DFT results

1. Ag1 La1 Te2 (P21/c, no. 14): r2SCAN+rVV10 effective mass of electrons 0.39 mₑ
2. Ni5AlSe2 (I4/mmm), +2.25% biaxial strain in the (001) plane, other dimensions held: PBEsol+DMFT largest paramagnetic-state d-shell local moment at long times 0.091 μB, max. instantaneous d moment 1.020 μB, quasiparticle mass renormalization 1.430
3. Ge1 Sr2 Zn2 (C2/m, no. 12): r²SCAN real part of the dielectric constant at a wavelength of 633 nm 0.12, imaginary permittivity ε″ at 633 nm 14
4. C12H12B2F4N4O (P21, no. 4): r2SCAN+rVV10 V/N 9.4 Å^3/atom
5. Mg1 N4 Zr3 (I4/mmm, no. 139): r²SCAN E_f -1.80 eV atom⁻¹
6. As4 Co1 Ni1 (P2/m, no. 10): r²SCAN color coordinate L* 79, CIELAB a* (+ red, − green) -3, colour coordinate b* 1, C* value in CIELAB color space 3
7. Ga2 O6 Sr3 (I4/mmm, no. 139), N_O, 8g (0, 0.5, 0.08): r2SCAN with HSE06 band edges no. of unpaired electrons for defect charge 0 1, no. of unpaired electrons for defect charge -1 0.00
8. tetragonal zirconium trialuminide (001) on a rhombohedral MgAl2Se4(0001) substrate: r2SCAN+rVV10 with HSE06 band edges (remark: this method failed a lab check: a barrier's change between two metals on one substrate) Schottky barrier to the conduction band 0.32 eV, Schottky barrier to the valence band 1.64 eV
9. Mn(PO4)F (P-1), (100) surface, ending in half a plane of Mn over F, from the bulk band edges: HSE06 surface electron affinity χ 7.02 eV
10. Ba1 Ga4 O7 (C2/c, no. 15): r²SCAN density ρ 4.87 g/cm^3, ΔE vs. competing phases 23 meV per atom, cohesive energy (E_coh) 5.07 eV atom⁻¹
11. Cs4 Cu1 O2 Rb1 Se1 (P4/mmm, no. 123): r²SCAN (remark: doubtful) ε∞ (isotropic average) 3.341, directionally averaged long-wavelength refractive index 1.828
12. Bi1 F1 O6 Ta2 (Imma, no. 74), n-type carriers: r2SCAN + SOC thermoelectric power (TEP) at 900 K with doping of 1e+18 per cubic centimetre -682 μV K⁻¹, thermoelectric power (TEP) at 900 K with doping of 1e+19 per cubic centimetre -484 μV K⁻¹, thermoelectric power (TEP) at 900 K with doping of 1e+20 per cubic centimetre -294 μV K⁻¹, thermoelectric power (TEP) at 900 K with doping of 1e+21 per cubic centimetre -140 μV K⁻¹